Simulation summary

Crystal & Space group & Theory & Bulk modulus [GPa] \\
\hline
Ti$_8$In$_2$Sb & No. 12 & DFT (r2SCAN) & 108 \\